CaSi2B2O8 (P-1) by r²SCAN -> energy above hull 159 meV/atom, cohesive energy 6.41 eV/atom, density 3.77 g/cm³; vs experimental value: CaSi2B2O8 (danburite, Pnma): density = 3 g/cm³ (298 K)
FrSm2CuS4 (Cmcm) by r2SCAN+rVV10 (remark: 4f levels left out) -> energy above hull 0.0 meV/atom, density 5.85 g/cm³, formation energy with spin-orbit coupling -1.881 eV/atom
C26H38N6Ni (C2/m) by r2SCAN+rVV10 -> energy above hull 139 meV/atom, cohesive energy 4.62 eV/atom, density 1.30 g/cm³
C8H9NO3 (P21) by r2SCAN+rVV10 -> energy above hull 275 meV/atom, cohesive energy 4.83 eV/atom, density 1.47 g/cm³
Rb6CrP4 (P63mc) by r2SCAN+rVV10 -> energy above hull 34 meV/atom, cohesive energy 2.49 eV/atom, density 3.10 g/cm³
SrCaAgBi (F-43m) by r2SCAN+rVV10 -> energy above hull 102 meV/atom, cohesive energy 3.16 eV/atom, density 6.25 g/cm³, formation energy with spin-orbit coupling -0.676 eV/atom
BiCuIrO5 (P-1) by r2SCAN+U -> energy above hull 20 meV/atom, density 9.46 g/cm³, formation energy with spin-orbit coupling -0.992 eV/atom
Sr5La6Ta4O24 (C2/c) by r²SCAN -> energy above hull 0.0 meV/atom, cohesive energy 6.87 eV/atom, density 7.04 g/cm³, formation energy with spin-orbit coupling -3.472 eV/atom
Fr2NpCl6 (Fm-3m) by r2SCAN+rVV10 -> energy above hull 0.0 meV/atom, density 4.98 g/cm³, formation energy with spin-orbit coupling -2.365 eV/atom
SrB2Se6 (Cmc21) by r2SCAN+rVV10 -> energy above hull 17 meV/atom, cohesive energy 4.05 eV/atom, density 4.39 g/cm³
NaGdBr4 (P-1) by r2SCAN+rVV10 -> energy above hull 19 meV/atom, cohesive energy 3.88 eV/atom, density 4.73 g/cm³
BiIn3Br6 (P21/c) by r2SCAN+rVV10 -> energy above hull 72 meV/atom, cohesive energy 2.69 eV/atom, density 5.02 g/cm³, formation energy with spin-orbit coupling -0.715 eV/atom
C32H32N2O4Zn (C2) by r2SCAN+rVV10 -> energy above hull 184 meV/atom, cohesive energy 4.98 eV/atom, density 1.48 g/cm³
RbAl(SeO3)(SeO4) (R-3m) by r²SCAN -> energy above hull 10 meV/atom, cohesive energy 4.25 eV/atom, density 3.80 g/cm³
Cs4Pr3DyS8 (R-3m) by r2SCAN+rVV10 -> energy above hull 8 meV/atom, density 4.64 g/cm³
Ag3PuBr2F6 (C2/m) by r2SCAN+U -> energy above hull 94 meV/atom, density 5.82 g/cm³
CsTlRuCl6 (P312) by r2SCAN+rVV10 -> energy above hull 113 meV/atom, cohesive energy 3.20 eV/atom, density 3.71 g/cm³, formation energy with spin-orbit coupling -1.218 eV/atom
C2H3N3S (P21/c) by r2SCAN+rVV10 -> energy above hull 223 meV/atom, cohesive energy 4.41 eV/atom, density 1.73 g/cm³
Cu9O2(PO4)4(OH)2 (P-1) by r²SCAN -> energy above hull 0.0 meV/atom, cohesive energy 4.62 eV/atom, density 4.50 g/cm³
K3Bi3SnTe8 (R-3m) by r2SCAN+rVV10 -> energy above hull 39 meV/atom, cohesive energy 2.85 eV/atom, density 5.50 g/cm³, formation energy with spin-orbit coupling -0.535 eV/atom
Cs3SrAg2(SCN)7 (I-42m) by r²SCAN -> energy above hull 138 meV/atom, cohesive energy 4.69 eV/atom, density 2.96 g/cm³
MnInF6 (P-1) by r2SCAN+U -> energy above hull 20 meV/atom, density 4.38 g/cm³
Pb2O(SO4) (dilead oxide sulfate) (C2/m) by r²SCAN -> energy above hull 0.0 meV/atom, cohesive energy 4.37 eV/atom, density 6.95 g/cm³, formation energy with spin-orbit coupling -1.448 eV/atom; vs experimental value: density = 6.92 g/cm³ (298 K), formation enthalpy = -1182 kJ/mol (lanarkite, 298 K)
CsTlGa2I8 (P-3) by r2SCAN+rVV10 -> energy above hull 24 meV/atom, cohesive energy 2.56 eV/atom, density 4.66 g/cm³, formation energy with spin-orbit coupling -0.798 eV/atom
TlMnGe2Br8 (P-1) by r2SCAN+U+rVV10 -> energy above hull 124 meV/atom, density 4.74 g/cm³, formation energy with spin-orbit coupling -0.695 eV/atom
Co3SnO8 (P63mc) by r2SCAN+U -> energy above hull 187 meV/atom, density 5.59 g/cm³, formation energy with spin-orbit coupling -1.067 eV/atom
C9H8MgN2O6 (Cc) by r2SCAN+rVV10 -> energy above hull 147 meV/atom, cohesive energy 5.21 eV/atom, density 1.79 g/cm³
KSrNpO4 (I4mm) by r²SCAN -> energy above hull 47 meV/atom, cohesive energy 5.60 eV/atom, density 5.86 g/cm³, formation energy with spin-orbit coupling -3.000 eV/atom
Ba3Al2O5Cl2 (I213) by r²SCAN -> energy above hull 0.0 meV/atom, cohesive energy 5.70 eV/atom, density 4.42 g/cm³
RbSrScCl6 (P-31c) by r2SCAN+rVV10 -> energy above hull 51 meV/atom, cohesive energy 4.24 eV/atom, density 2.48 g/cm³
C19H15N3O2 (P-1) by r2SCAN+rVV10 -> energy above hull 212 meV/atom, cohesive energy 5.25 eV/atom, density 1.43 g/cm³
Sr8P5Cl (I-4) by r2SCAN+rVV10 -> energy above hull 0.0 meV/atom, cohesive energy 3.98 eV/atom, density 3.76 g/cm³